DFT results

## double perovskite Sr2NiTeO6 (C2/m)
r2SCAN results
unit cell volume (Z = 2): 247.2 Å³

## cubic Y₅Th₃Ru₈ (Pm-3m)
r2SCAN+rVV10 results
conventional cell volume (Z = 1): 324.3 Å³

## B2 CuZn
vdW-DF2 results
unit cell volume (2 atoms): 28.92 Å³

## orthorhombic Tm₄Ge₃Si (Pmm2)
r2SCAN results
cell volume: 169.9 Å³
number of formula units Z: 1
volume per atom: 21.24 Å³

## wurtzite boron monophosphide (P6₃mc)
r2SCAN results
unit cell volume (Z = 2): 46.56 Å³

## trigonal Li₂Be₃Si (P-3)
r2SCAN results
cell volume (36 atoms): 450.7 Å³

## monoclinic Sc₂ZrTe₄ (P2₁/m)
r2SCAN+rVV10 results
unit cell volume (14 atoms): 390.2 Å³

## AlB2-type scandium diboride
PBE results
unit cell volume (3 atoms): 30.12 Å³